Simulation summary

formula, symmetry, case, functional, remark, formation energy ΔE_f with the Fermi level at the center of the bandgap [eV]
LaZnSbO, P4/nmm, "Mg on La's site, in the growth that favours it most", r²SCAN with HSE06 band edges, -, 1.21
bismuth scandium oxide (BiScO4), #65, "interstitial H atom (H(i)), at the chemical potentials of the host's decomposition phases", r²SCAN with HSE06 band edges, -, -0.33
Li2(OH)I, #62, "I-site vacancy (V(I)), growth conditions most conducive to defect formation", r²SCAN with HSE06 band edges, -, 1.49
CaGeSiO5, #15, "P substitutional on Si (P(Si)), growth conditions most conducive to defect formation", r²SCAN with HSE06 band edges, further charges may be stable, 0.14
3R-CuAlO2, -, "Cu antisite on the Al site (Cu(Al)), growth conditions most conducive to defect formation", r²SCAN with HSE06 band edges, further charges may be stable, 0.20
SrGeTeO6, #149, "interstitial O (O(i)), growth conditions most conducive to defect formation", r²SCAN with HSE06 band edges, -, 2.95
scandium tungsten oxide (Sc6WO12), #148, "interstitial O (O(i)), growth conditions most conducive to defect formation", r²SCAN with HSE06 band edges, -, 2.03
Sr8PtSi2O14, #5, "Sr antisite on the Pt site (Sr(Pt)), growth conditions most conducive to defect formation", r²SCAN with HSE06 band edges, further charges may be stable, 2.53
silver zinc vanadium oxide (AgZnVO4), #82, "Zn antisite on the vanadium site (Zn(V)), at the chemical potentials of the host's decomposition phases", r²SCAN with HSE06 band edges, further charges may be stable, 3.57
AgGaSiS4, #82, "Mg substitutional on Ga (Mg(Ga)), growth conditions most conducive to defect formation", r²SCAN with HSE06 band edges, further charges may be stable, 0.10
NaBa4Sb3O12, #229, "O-site vacancy (V(O)), Wyckoff position 12d at (0.25, 0, 0.5), chemical potential limit that minimizes the defect formation energy", r²SCAN with HSE06 band edges, -, -0.05
calcium tin fluoride (CaSn2F6), #2, "Sb substitutional on Sn (Sb(Sn)), 2i, frac. coords. 0.49 0.24 0.13, growth conditions minimizing the defect's E_form", r²SCAN+rVV10 with HSE06 band edges, further charges may be stable, 0.53
yttrium scandium oxide (Y3ScO6), #206, "interstitial Sc (Sc(i)), growth conditions most conducive to defect formation", r²SCAN with HSE06 band edges, -, -1.38
Mg2GeS4, Pnma, "S vacancy, site 8d at 0.17 0.52 0.25, in the growth that favours it most", r²SCAN with HSE06 band edges, further charges may be stable, 1.49
Cu2MgSiSe3S, Cm, "F on Se's site, site 4b at 0.12 0.23 0.74, in the growth that favours it most", r²SCAN with HSE06 band edges, -, 2.20
Li2CN2, I4/mmm, "N vacancy, in the growth that favours it most", r²SCAN with HSE06 band edges, -, 0.87
YBO2Se, Cmc21, "Er on Y's site, in the growth that favours it most", r²SCAN with HSE06 band edges, -, 0.45
takedaite (Ca3(BO3)2), -, "F substitutional on O (F(O)), growth conditions most conducive to defect formation", r²SCAN with HSE06 band edges, further charges may be stable, 0.95
zircon-type LuVO4, I41/amd, "interstitial V, in the growth that favours it most", r²SCAN with HSE06 band edges, -, -0.34
BiAsO4, #14, "Cl substitutional on O (Cl(O)), Wyckoff 4e, fractional coordinates (0.16, 0.5, 0.24), defect formation energy minimized over allowed chemical potentials", r²SCAN with HSE06 band edges, -, 1.54
Ti3GeO8, C222, "N on O's site, site 4g at 0 0.2 0, in the growth that favours it most", r²SCAN with HSE06 band edges, further charges may be stable, 3.01
stannite Cu2ZnGeS4, -, "Sb substitutional on Ge (Sb(Ge)), growth conditions most conducive to defect formation", r²SCAN with HSE06 band edges, -, 1.50
half-Heusler ZrNiSn, F-43m, "interstitial H, in the growth that favours it most", r²SCAN with HSE06 band edges, -, 0.90
Y2ZnSe4, Fd-3m, "N on Se's site, in the growth that favours it most", r²SCAN+rVV10 with HSE06 band edges, -, 2.13